{"compound": "ScTiRh2SbTe", "space_group": "P-4m2", "method": "r2SCAN", "computed energy gap [eV]": 0.8}
{"compound": "monoclinic Zr₃Te₄(401̄)", "space_group": "C2/m", "system": "top layer Te, then Zr and Zr and, on the other side, top layer Te, then Zr", "method": "r2SCAN+rVV10", "average surface energy [J m⁻²]": 0.84, "isotropic part of the mean tensile surface stress [N/m]": 0.3}
{"compound": "monoclinic Y₂Ag₂Zn₃", "space_group": "C2/m", "method": "r2SCAN", "hyperbolic window width [eV]": 0.00, "mean ε2 over 800–2500 nm (interband only, no Drude term)": 51}
{"compound": "rhombohedral Zn₃GaAlSe₆", "space_group": "R3", "method": "GW (G0W0@r2SCAN)", "computed smallest valence-to-conduction band separation at the same k-point [eV]": 3.02, "quasiparticle renormalization factor Z at the VBM": 0.78, "renormalisation factor Z at the conduction-band minimum": 0.80, "computed band-gap energy (incl. SOC) [eV]": 2.94, "computed min. direct gap (incl. SOC) [eV]": 2.94}
{"compound": "tetragonal CrMn₂CuN", "space_group": "P4̄m2", "method": "r2SCAN", "shortest Cr–N bond length [angstrom]": 1.97, "shortest Mn–N bond length [angstrom]": 1.97, "shortest Mn–Cu bond length [angstrom]": 2.67}
{"compound": "PdSn4 on GaN(000-1)", "method": "r2SCAN", "interface energy [J m⁻²]": 1.18}
{"compound": "tetragonal ErVO₄", "space_group": "I4₁/a", "system": "600 K", "method": "r2SCAN", "size of cubic forces relative to harmonic forces in per cent for classical thermal motion": 20, "percentage contribution of four-phonon processes to the scattering of heat-carrying phonons": 7, "percentage of κ_lat carried by phonon coherences": 16}
{"compound": "tetragonal GeVO₄", "space_group": "I4₁md", "system": "600 K", "method": "r2SCAN+U", "lattice thermal conductivity κL of an individual 100 nm crystallite along the a axis [W/m·K]": 5.9, "phonon thermal conductivity in the b direction inside one 100 nm grain [W/m·K]": 5.9, "intragrain lattice thermal conductivity along c for a grain size of 100 nm [W/m·K]": 7.8}
{"compound": "cubic LiAg₃", "space_group": "Pm3̄m", "system": "at the lattice parameters of PtAg₃", "method": "PBEsol", "frequency of the lowest Γ-point optical mode (negative values denote imaginary frequencies) [cm-1]": 111.0}
{"compound": "monoclinic La₂IrGe₂", "space_group": "C2/m", "method": "r2SCAN", "mean Bader atomic volume of lanthanum [Å^3]": 23.3, "mean Bader atomic volume of iridium [Å^3]": 25.5, "mean Bader atomic volume of germanium [Å^3]": 23.7}
{"compound": "monoclinic Ru₂As₃P", "space_group": "Pm", "method": "r2SCAN", "remark": "signs depend on the cell's orientation", "d11 [pC/N]": 0.0, "d12 [pC/N]": -0.3, "d13 [pC/N]": -0.1, "d15 [pC/N]": 0.0, "d24 [pC/N]": -0.8, "d26 [pC/N]": -0.7}
{"compound": "tetragonal CsKTl₂Se₄", "space_group": "I422", "system": "ordered, space group I422, 33% unlike pairs", "method": "PBEsol", "ΔHf [eV atom⁻¹]": -0.6}